formula; symmetry; case; method; calculated band gap Eg [eV]; lab value
monoclinic Ag2 O7 V2; #12; -; HSE06; 1.9; -
AlF3; P6322; -; HSE06; 10.5; AlF3 (R-3c): band gap 11.0 eV (approximate value)
rhombohedral Rb1 Rh1 S2; #160; -; HSEsol+SOC; 2.2; -
Na3TaF8; C2/c; -; HSE03; 6.8; -
tetragonal Ga1 Sb1; #136; -; HSE06; 0.7; Ga1 Sb1 (zinc blende, F-43m): band gap 0.73 eV (300 K, direct)
tetragonal Hg1 Te2 Tl5; #140; -; HSE06; 0.0; -
trigonal Ba2 Br1 H3; #164; under +3% shear between [11-20] and [1-100]; GW (G0W0@PBE); 3.6; -
Ba4Mn2Ti2O11; P42/mmc; -; HSE06; 1.7; -
cubic Ir1 Mo1 Nb1 Zr1; #216; -; LDA; 0.0; -
orthorhombic Al1 Ge1 Ta1; #63; -; HSE06; 0.0; -
Ba3SrTaNbS9; P3m1; -; HSE06; 1.3; -
Ca2CuIrO6; P21/c; -; HSE06; 1.2; -